Task: estimate the PET-OMat-S (machine-learned potential) result for FePtNi2 (I4/mmm).
Answer: unit cell volume 95.40 Å³, number of formula units Z 2 and volume per atom 11.93 Å³

Q: What does revTPSS give for YBCO (Ba2YCu3O7)?
A: The unit cell volume (13 atoms) is 171.5 Å³.

Task: estimate the PET-OMAD-S (machine-learned potential) result for Nb4Ru (R-3m).
Answer: unit cell volume (hexagonal axes, Z = 3) 249.1 Å³

Q: What does r²SCAN give for Ti3MoN5 (C2/m)?
A: The unit cell volume (Z = 12) is 1110 Å³.

Task: estimate the r²SCAN result for V4MoCr3 (Pmmm).
Answer: unit cell volume (8 atoms) 105.1 Å³ and volume per atom 13.14 Å³

Q: What does r²SCAN give for ordered Sr0.5Ca0.5O2 (C2)?
A: The unit cell volume is 166.2 Å³ and the number of atoms in the cell is 12.

Task: estimate the PET-OMat-S (machine-learned potential) result for LaCe2In2 (Imm2).
Answer: unit cell volume 304.5 Å³ and number of atoms in the cell 10

Q: What does r²SCAN give for CaAu6Zn (P4/mmm)?
A: The unit cell volume (8 atoms) is 160.7 Å³.

Q: What does r²SCAN give for Yb3P6O6N8 (P-3)?
A: The unit cell volume is 263.8 Å³ and the number of formula units Z is 1.

Task: estimate the HSE result for Pb3ZnSTe3 (Amm2).
Answer: unit cell volume 518.0 Å³ and number of formula units Z 2

Task: estimate the GGA-PBEsol result for LiBa2Sn6 (P-3m1).
Answer: unit cell volume (Z = 1) 257.1 Å³ and volume per atom 28.57 Å³

Task: estimate the r²SCAN result for RhNb3(PO4)6 (R3).
Answer: unit cell volume (hexagonal axes) 1418 Å³, number of atoms in the cell 102 and volume per atom 13.90 Å³